## NbMoSe4 in Cm, sheet, 3 layers
PBE+D3(BJ) results
cleavage energy: 0.68 J/m²

## K1 Nb1 O5 Si1 in Imm2
HSE06 results
theoretical least direct gap: 4.07 eV

## PrCo4B3 in P4/nbm
PBE results
remark: 4f levels left out
theoretical band gap: 0.00 eV

## Br6 Cs2 Pd1 in P-3m1
r2SCAN+rVV10 results
field gradient Vzz at Br: 57.73 10²¹ V/m²
asymmetry η of the gradient at Br: 0.08
quadrupole resonance frequency of ⁷⁹Br: 215.67 MHz
quadrupole coupling of ⁷⁹Br: 430.93 MHz

## Cs2 F6 Sn1 in P-3m1
r2SCAN+rVV10 results
shear modulus: 15 GPa
Young's modulus: 38 GPa

## O3 Po1 Ra1 in P2_1/c
r2SCAN+rVV10 results
theoretical band gap: 1.20 eV

## Ba1 Bi1 Cs1 in P-62m
r2SCAN results
density: 5.30 g/cm³
energy above competing phases: 88 meV/atom
cohesive energy: 2.50 eV/atom

## Mg3 Sc1 in P4/nmm
r2SCAN results
remark: the magnetic order is undecided
largest atomic moment: 0.24 μB
magnetisation: 0.04 T
size of the spin polarisation at Fermi level: 43 %
lead of parallel spins over the best other order: 0.6 meV per magnetic atom

## Cs2CaBr4 in Pbam
r2SCAN results
electronic permittivity by r2SCAN: 2.72

## AgBr in P4/nmm
HSE06+D3 results
theoretical least direct gap: 2.70 eV
density: 6.66 g/cm³
lab value: AgBr (bromyrite, Fm-3m): density = 6.473 g/cm³ (298 K); AgBr (phase not stated): smallest direct gap = 4.44 eV (4.2 K, exciton peak plus binding energy, optical absorption)

## Ge2 Ir1 Y1 in Immm
r2SCAN results
net magnetic moment: 0.00 μB per atom

## C1 Ge3 in P-6m2
LDA results
remark: doubtful: it includes the strain energy of another functional's geometry
formation energy: 0.60 eV per atom

## Sc2Mg3Ni2 in Cmmm
r2SCAN results
bulk modulus: 59 GPa

## Ag1 Bi1 Hf2 O6 in R3
r2SCAN results
density: 9.47 g/cm³
cohesive energy: 6.05 eV/atom

## BaO in P63/mmc
r2SCAN results
volume: 24.9 Å³ per atom

## Sb1 Te1 in Fm-3m
r2SCAN+rVV10, for the best-conducting or the mean polarisation results
energy of the lowest plasmon for the best-conducting or the mean polarisation: 5.45 eV